When Ba3Lu2Zn5O11 in F-43m is calculated with DFT-r2SCAN, the shear modulus is 46.5 GPa, the Young's modulus (Y) is 122 GPa, the Poisson's ratio (μ) is 0.31, the crystal density is 6.90 g/cm3, the B is 109 GPa and the Ranganathan–Ostoja-Starzewski anisotropy index is 0.23. We ran r2SCAN+rVV10 on the copper mercury gallium selenide CuHg2GaSe4 in I-42m and found that its shear modulus is 19 GPa and its Young's modulus (Y) is 51 GPa. We ran DFT-r2SCAN on the praseodymium niobium nitride Pr3Nb2N6 in I4/mmm and found that its shear modulus is 84.2 GPa and its Young's modulus (Y) is 217 GPa. When Cs5CuO2Se in P4/mmm is calculated with r2SCAN+rVV10, the shear modulus is 8.3 GPa, the Young's modulus (Y) is 22.4 GPa, the Poisson's ratio (μ) is 0.34, the crystal density is 4.40 g/cm3, the B is 23.2 GPa and the Ranganathan–Ostoja-Starzewski anisotropy index is 0.99. When Mg2FeAsO6 in R3 is calculated with r2SCAN+U, the shear modulus is 101 GPa, the Young's modulus (Y) is 257 GPa, the Poisson's ratio (μ) is 0.27, the crystal density is 4.67 g/cm3, the B is 186 GPa and the Ranganathan–Ostoja-Starzewski anisotropy index is 0.15. We ran DFT-r2SCAN on Pd4Al3Ge in R3 and found that its shear modulus is 69.9 GPa, its Young's modulus (Y) is 183 GPa, its Poisson's ratio (μ) is 0.31, its crystal density is 8.25 g/cm3, its B is 161 GPa and its Ranganathan–Ostoja-Starzewski anisotropy index is 0.05. We ran DFT-r2SCAN on P8Se3S17 in C2 and found that its shear modulus is 9 GPa and its Young's modulus (Y) is 21 GPa. We ran DFT-r2SCAN on PtSi (platinum monosilicide) in P4/nmm and found that its shear modulus is 91.3 GPa, its Young's modulus (Y) is 237 GPa, its Poisson's ratio (μ) is 0.30, its crystal density is 12.8 g/cm3, its B is 192 GPa and its Ranganathan–Ostoja-Starzewski anisotropy index is 0.79. Measurements on PtSi (orthorhombic, Pnma) find a density of 12.4 g/cm³ (298 K). We ran DFT-r2SCAN on TbS in Fm-3m and found that its shear modulus is 48.0 GPa, its Young's modulus (Y) is 125 GPa, its Poisson's ratio (μ) is 0.30, its crystal density is 7.47 g/cm3, its B is 104 GPa and its Ranganathan–Ostoja-Starzewski anisotropy index is 3.5. In experiments on it, the density is 7.56 g/cm³ (NaCl type). We ran r2SCAN+rVV10 on C12H9EuN2O8 in Cc and found that its shear modulus is 10.2 GPa, its Young's modulus (Y) is 26.9 GPa, its Poisson's ratio (μ) is 0.32, its crystal density is 2.33 g/cm3, its B is 23.5 GPa and its Ranganathan–Ostoja-Starzewski anisotropy index is 1.8. We ran DFT-r2SCAN on the gadolinium telluride Gd5Te7 in C2/m and found that its shear modulus is 25 GPa and its Young's modulus (Y) is 63 GPa. When the gold niobium telluride AuNb2Te4 in P3m1 is calculated with r2SCAN+rVV10, the shear modulus is 23.5 GPa, the Young's modulus (Y) is 60.7 GPa, the Poisson's ratio (μ) is 0.29, the crystal density is 8.18 g/cm3, the B is 48.2 GPa and the Ranganathan–Ostoja-Starzewski anisotropy index is 0.63. We ran DFT-r2SCAN on intermetallic Rh2ZnGa in Fm-3m and found that its shear modulus is 96.1 GPa, its Young's modulus (Y) is 250 GPa, its Poisson's ratio (μ) is 0.30, its crystal density is 10.6 g/cm3, its B is 209 GPa and its Ranganathan–Ostoja-Starzewski anisotropy index is 0.13. When YNi3Zn2 in Cmmm is calculated with DFT-r2SCAN, the shear modulus is 59.9 GPa, the Young's modulus (Y) is 156 GPa, the Poisson's ratio (μ) is 0.30, the crystal density is 7.64 g/cm3, the B is 133 GPa and the Ranganathan–Ostoja-Starzewski anisotropy index is 0.11. We ran r2SCAN+U on Ba3Mn2O8 (barium hypomanganate) in R-3m and found that its shear modulus is 34.9 GPa, its Young's modulus (Y) is 91.3 GPa, its Poisson's ratio (μ) is 0.31, its crystal density is 5.33 g/cm3, its B is 78.4 GPa and its Ranganathan–Ostoja-Starzewski anisotropy index is 0.30. As measured, it has a density of 5.25 g/cm³. We ran DFT-r2SCAN on the magnesium niobium oxide Mg3Nb2O8 in Cmce and found that its shear modulus is 60.5 GPa, its Young's modulus (Y) is 154 GPa, its Poisson's ratio (μ) is 0.27, its crystal density is 4.12 g/cm3, its B is 110 GPa and its Ranganathan–Ostoja-Starzewski anisotropy index is 0.24. When intermetallic HfZrNiIr in F-43m is calculated with DFT-r2SCAN, the shear modulus is 36.6 GPa, the Young's modulus (Y) is 103 GPa, the Poisson's ratio (μ) is 0.40, the crystal density is 12.8 g/cm3, the B is 176 GPa and the Ranganathan–Ostoja-Starzewski anisotropy index is 1.2. When Li4OCl2 in I4/mmm is calculated with DFT-r2SCAN, the shear modulus is 29 GPa and the Young's modulus (Y) is 72 GPa. When AlTi7N8 in Fm-3m is calculated with DFT-r2SCAN, the shear modulus is 194 GPa and the Young's modulus (Y) is 476 GPa. When TaCo3Ru4 in P-6m2 is calculated with DFT-r2SCAN, the shear modulus is 108 GPa and the Young's modulus (Y) is 281 GPa. We ran DFT-r2SCAN on MnAlCr2Se6 in R3 and found that its shear modulus is 30.7 GPa, its Young's modulus (Y) is 81.6 GPa, its Poisson's ratio (μ) is 0.33, its crystal density is 5.35 g/cm3, its B is 78.9 GPa and its Ranganathan–Ostoja-Starzewski anisotropy index is 0.47. When SrMg2CrN4 in Pmn21 is calculated with DFT-r2SCAN, the shear modulus is 45.1 GPa, the Young's modulus (Y) is 119 GPa, the Poisson's ratio (μ) is 0.32, the crystal density is 3.72 g/cm3, the B is 106 GPa and the Ranganathan–Ostoja-Starzewski anisotropy index is 1.5. We ran DFT-r2SCAN on intermetallic Pd4Ag3 in Immm and found that its shear modulus is 48 GPa and its Young's modulus (Y) is 129 GPa. When the lanthanum hydride La2H5 in I41/amd is calculated with DFT-r2SCAN, the shear modulus is 42.0 GPa, the Young's modulus (Y) is 106 GPa, the Poisson's ratio (μ) is 0.26, the crystal density is 5.30 g/cm3, the B is 72.7 GPa and the Ranganathan–Ostoja-Starzewski anisotropy index is 1.8. When Ba2Y2Mn4O11 in Cmmm is calculated with r2SCAN+U, the shear modulus is 82.2 GPa, the Young's modulus (Y) is 209 GPa, the Poisson's ratio (μ) is 0.27, the crystal density is 6.02 g/cm3, the B is 148 GPa and the Ranganathan–Ostoja-Starzewski anisotropy index is 0.44. We ran DFT-r2SCAN on intermetallic YNb2Mn9 in C2/m and found that its shear modulus is 76.4 GPa, its Young's modulus (Y) is 175 GPa, its Poisson's ratio (μ) is 0.15, its crystal density is 6.76 g/cm3, its B is 82.1 GPa and its Ranganathan–Ostoja-Starzewski anisotropy index is 0.11. We ran DFT-r2SCAN on intermetallic Ba2Mg5Zn4 in C2/m and found that its shear modulus is 12.1 GPa, its Young's modulus (Y) is 32.0 GPa, its Poisson's ratio (μ) is 0.33, its crystal density is 3.68 g/cm3 and its B is 29.9 GPa. When V6Hf2Co2TlNa5O24 in C2/c is calculated with DFT-r2SCAN, the shear modulus is 40 GPa and the Young's modulus (Y) is 102 GPa. We ran DFT-r2SCAN on the scandium nickel ruthenium silicide ScNiRuSi2 in I-4m2 and found that its shear modulus is 86.8 GPa, its Young's modulus (Y) is 222 GPa, its Poisson's ratio (μ) is 0.28, its crystal density is 5.93 g/cm3, its B is 169 GPa and its Ranganathan–Ostoja-Starzewski anisotropy index is 0.28. When the magnesium rhodium ruthenium oxide MgRh2RuO6 in R3 is calculated with DFT-r2SCAN, the shear modulus is 83.3 GPa, the Young's modulus (Y) is 221 GPa, the Poisson's ratio (μ) is 0.33, the crystal density is 6.76 g/cm3, the B is 215 GPa and the Ranganathan–Ostoja-Starzewski anisotropy index is 0.78. When the rubidium cobalt fluoride RbCoF4 in P-1 is calculated with r2SCAN+U, the shear modulus is 9.8 GPa, the Young's modulus (Y) is 25.9 GPa, the Poisson's ratio (μ) is 0.33, the crystal density is 3.81 g/cm3, the B is 22.5 GPa and the Ranganathan–Ostoja-Starzewski anisotropy index is 2.7. When intermetallic Mg3Cu2Ga4 in C2/m is calculated with DFT-r2SCAN, the shear modulus is 29.2 GPa, the Young's modulus (Y) is 77.0 GPa, the Poisson's ratio (μ) is 0.32, the crystal density is 5.26 g/cm3, the B is 66.2 GPa and the Ranganathan–Ostoja-Starzewski anisotropy index is 1.8.